Computed values

Within SevenNet-l3i5 (machine-learned potential), HfTiNbAu in P4mm (remark: doubtful: it relaxed to a cell whose proportions differ from the given one's by over 8%) is found to have a frequency of the lowest Γ-point optical mode (negative values denote imaginary frequencies) of 70.28 1/cm.
The phosphorus vacancy in Sr2GaSiP in P2_1/m, #11 was studied in r2SCAN+rVV10 with HSE06 band edges (remark: further charges may be stable), where its transition level ε(+1/0) measured from the VBM equals 0.43 eV and its transition level ε(+1/0) measured down from the CBM equals 0.01 eV.
LiBaPu2N4 in Cmcm, #63 was studied in DFT (r2SCAN), where its average Bader charge of Li equals 0.85 e, its average Bader charge of Ba equals 1.39 e, its average Bader charge of Pu equals 2.01 e and its average Bader charge of N equals -1.56 e.
Within DFT (r2SCAN), Mg4S2SeTe in I-42m, #121 is found to have a frequency of the lowest Γ-point optical mode (negative values denote imaginary frequencies) of 93.44 1/cm, an ε_∞ (isotropic average) of 4.258, a n_avg (long-wavelength limit, mean over directions) of 2.063 and a signed birefringence (n_ε − n_ω) of 0.009.
La5Cu2Zn in I4/mcm, #140 was studied in DFT (r2SCAN), where its NN Cu–Cu separation equals 2.90 angstrom, its shortest La–Cu bond length equals 3.02 angstrom and its shortest La–Zn bond length equals 3.17 angstrom.
Within DFT (r2SCAN), pyrochlore yttrium dititanate is found to have an EFG V_zz (Y) of -13.3 ×10²¹ V/m², an EFG asymmetry parameter η at the Y site of 0.00, an EFG V_zz (Ti) of 4.35 ×10²¹ V/m², an EFG asymmetry parameter η at the Ti site of 0.00, a magnitude of the Ti quadrupole coupling constant of 26.0 MHz and a highest Ti NQR frequency of 5.57 MHz.
CaCoRhSi2 in I-4m2 was studied in DFT (r2SCAN), where its (ρλ)_max (worst transport axis) equals 19.0 ×10⁻¹⁶ Ω m².
MgGa6Sn2 in C2/m was studied in DFT (r2SCAN), where its reflectance at a wavelength of 450 nm equals 86 %, its reflectance at a wavelength of 550 nm equals 86 %, its reflectance at a wavelength of 633 nm equals 86 % and its reflectance at a wavelength of 650 nm equals 86 %.
Within hybrid DFT (HSE06), CsMgCrCl6 in P312, #149 is found to have a calculated minimum vertical gap between the valence and conduction bands of 4.18 eV.
Au substituting for Cu in CoNiCuAl2 in P3m1 (1 in 6) was studied in SCAN (remark: doubtful: it includes the strain energy of another functional's geometry), where its substitution energy equals -0.57 eV.
Within DFT (r2SCAN), Ag3InGeO5 in P-1, #2 is found to have a density ρ of 7.24 g/cm3, an energy relative to competing phases of 38 meV per atom and a cohesive energy of 3.96 eV atom⁻¹.
Cs3CaMg2Cl9 in P-3m1, #164 was studied in r2SCAN+rVV10, where its hole effective mass in the ab plane equals 2.1 mₑ and its hole effective mass along [001] equals 2.2 mₑ.
Mo4RuRh7Co4 in Fmm2, #42 was studied in DFT-PBEsol, where its heat of formation equals -0.11 eV atom⁻¹.
La2GeTaN5 in Cmc2_1, #36 was studied in DFT (r2SCAN), where its average electron effective mass equals 0.49 mₑ.
Within r2SCAN+U, Ca5Mn8O13 in R3m, #160 is found to have an average electron effective mass of 0.51 mₑ.
An arsenic-for-sulfur substitution in GaS (gallium(II) sulfide) in R-3m, #166 (at the chemical potential limit most favorable to the defect) was studied in r2SCAN+rVV10 with HSE06 band edges, where its midgap formation energy equals 0.72 eV.